DFT results

1. PdIn contact to GaAs(100): r2SCAN with HSE06 band edges (remark: this method failed a lab check: a barrier's change between two contacts on one III–V crystal; this method failed a lab check: a barrier's change between two nitrides or other such compounds on Si or Ge) electron Schottky barrier 0.704 eV, hole Schottky barrier 0.521 eV
2. Fm-3m Ni(111) on P63/mmc TlInS2(0001): r2SCAN+rVV10 with HSE06 band edges (remark: this method failed a lab check: a barrier's change between two metals on one substrate) electron Schottky barrier 0.08 eV, hole Schottky barrier 0.70 eV
3. Pd(001) in contact with BaO-terminated BaTiO3(001) (cubic perovskite type): r2SCAN+rVV10 with HSE06 band edges (remark: the interface didn't stay intact) electron Schottky barrier 1.79 eV
4. Ga contact to InP(100): r2SCAN with HSE06 band edges (remark: this method failed a lab check: a barrier's change between two contacts on one III–V crystal; this method failed a lab check: a barrier's change between two nitrides or other such compounds on Si or Ge) electron Schottky barrier 0.39 eV, hole Schottky barrier 0.95 eV [expt.: Ga on InP: Schottky barrier for electrons 0.6 eV (single crystal, (110) face, n-type, clean UHV-cleaved surface, I-V)]
5. P63/mmc Nb2GaC(0001) on P-4m2 AlInP2(112) [zincblende (110)]: r2SCAN+rVV10 with HSE06 band edges (remark: this method failed a lab check: a barrier's change between two metals on one substrate) electron Schottky barrier 0.63 eV, hole Schottky barrier 1.56 eV
6. TiRu(111) [Pm-3m] contact on AgScSe2(0001) [P-3m1], lattice match 2: r2SCAN+rVV10 with HSE06 band edges (remark: this method failed a lab check: a barrier's change between two metals on one substrate) electron Schottky barrier 0.259 eV, hole Schottky barrier 1.09 eV
7. AuZn contact to AlN(0001): r2SCAN with HSE06 band edges (remark: this method failed its lab check) electron Schottky barrier 2.27 eV, hole Schottky barrier 3.34 eV
8. Nb(111) [Im-3m] contact on La2O3(0001) [P-3m1]: r2SCAN+rVV10 with HSE06 band edges (remark: this method failed a lab check: a barrier's change between two metals on one substrate) electron Schottky barrier 1.29 eV, hole Schottky barrier 3.98 eV
9. C49-TiSi2 on Ga2AsP(110): r2SCAN with HSE06 band edges (remark: this method failed a lab check: a barrier's change between two contacts on one III–V crystal; this method failed a lab check: a barrier's change between two nitrides or other such compounds on Si or Ge) electron Schottky barrier 1.03 eV, hole Schottky barrier 0.77 eV
10. amorphous Si0.7Hf0.3O2 on Ga2AsP: r2SCAN with hybrid band edges (remark: a learned potential made the glass; this method failed its lab check) electron barrier from Ga2AsP into Si0.7Hf0.3O2 2.829 eV, hole barrier from Ga2AsP into Si0.7Hf0.3O2 3.803 eV
11. I4/m Ti5Te4(110) on P63mc AlN(11-20): r2SCAN+rVV10 with HSE06 band edges (remark: this method failed a lab check: a barrier's change between two metals on one substrate) electron Schottky barrier 2.50 eV, hole Schottky barrier 3.15 eV
12. HfN(111)/GaN(0001) interface: HSE06 (remark: the cell has a built-in field; an idealized interface; the same calculation in r2SCAN failed its lab check on Si and Ge) electron injection barrier at the contact 0.72 eV, hole Schottky barrier height 2.48 eV
13. a-Zr0.6Ba0.4O1.6/4H-SiC stack: r2SCAN with hybrid band edges (remark: a learned potential made the glass; this method failed a lab check: barrier for electrons) electron barrier from 4H-SiC into Zr0.6Ba0.4O1.6 0.598 eV
14. Ti3Rh5 contact to GaN(10-10): r2SCAN with HSE06 band edges (remark: this method failed its lab check) electron Schottky barrier 0.95 eV, hole Schottky barrier 2.21 eV
15. Al(100) [Fm-3m] contact on ZnRh2O4(100) [Fd-3m]: r2SCAN+rVV10 with HSE06 band edges (remark: this method failed a lab check: a barrier's change between two metals on one substrate) electron Schottky barrier 1.16 eV, hole Schottky barrier 1.78 eV
16. HfSi2 contact to 3C-SiC(100): r2SCAN with HSE06 band edges (remark: this method failed its lab check) electron Schottky barrier 0.32 eV, hole Schottky barrier 1.90 eV
17. I41/amd Sn(100) on R-3 ZnSnF6(01-12): r2SCAN+rVV10 with HSE06 band edges (remark: this method failed a lab check: a barrier's change between two metals on one substrate) electron Schottky barrier 0.136 eV, hole Schottky barrier 6.19 eV
18. MnPd(001) [P4/mmm] contact on AgLaOS(001) [P4/nmm]: r2SCAN+rVV10 with HSE06 band edges (remark: this method failed a lab check: a barrier's change between two metals on one substrate) electron Schottky barrier 1.36 eV, hole Schottky barrier 1.04 eV
19. FeGe on Ge(110): r2SCAN with HSE06 band edges electron Schottky barrier 0.53 eV, hole Schottky barrier 0.13 eV
20. Al(111) [Fm-3m] contact on CaCrO4(100) [I41/amd]: r2SCAN+rVV10 with HSE06 band edges (remark: this method failed a lab check: a barrier's change between two metals on one substrate) electron Schottky barrier 0.260 eV, hole Schottky barrier 3.30 eV
21. Pnnm CuSe2(010) on P-3m1 Sm2O2S(01-11): r2SCAN+rVV10 with HSE06 band edges (remark: this method failed a lab check: a barrier's change between two metals on one substrate; 4f levels left out) electron Schottky barrier 3.15 eV, hole Schottky barrier 0.78 eV
22. monolayer α-In2Se3 (tetrahedral In down) on Ir(100): r2SCAN+rVV10 with HSE06 band edges (remark: the sheet didn't stay whole; this method failed a lab check: a barrier's change between two contacts, against spectra) electron Schottky barrier 0.11 eV, hole Schottky barrier 1.427 eV
23. ZrPt3 contact to AlN(0001): r2SCAN with HSE06 band edges (remark: this method failed its lab check) electron Schottky barrier 3.49 eV, hole Schottky barrier 2.12 eV
24. P4/mmm TiAl(001) on F-43m ThNiSn(100): r2SCAN+rVV10 with HSE06 band edges (remark: this method failed a lab check: a barrier's change between two metals on one substrate) electron Schottky barrier 0.0139 eV, hole Schottky barrier 0.218 eV